First-principles data

Crystal	Space group	Functional	Result
monoclinic As2LuNaO7	C2	r²SCAN	conventional cell volume (Z = 2) 307.1 Å³; volume per atom 13.96 Å³
monoclinic SeTe2Y6	C2/m	r2SCAN+rVV10	conventional cell volume 502.9 Å³; number of formula units Z 2
Pb2HfZrO6	P4/mmm	PBEsol	unit cell volume 140.4 Å³; number of formula units Z 1
tetragonal AgCu3O4	P42/m	r2SCAN+U	unit cell volume 174.4 Å³; number of formula units Z 2
cubic Hf4N	Pm-3m	r²SCAN	unit-cell volume (5 atoms) 90.80 Å³
RbKBi2O4	C2	PBE+D4	conventional cell volume 328.8 Å³; number of formula units Z 2; volume per atom 20.55 Å³
tetragonal Cu3PSe4	I-42m	LDA	cell volume V 311.9 Å³; number of atoms in the cell 16
tetragonal PbS2Sn	P4/nmm	PET-OMAD-S (machine-learned potential)	volume of the unit cell 197.4 Å³; number of atoms in the cell 8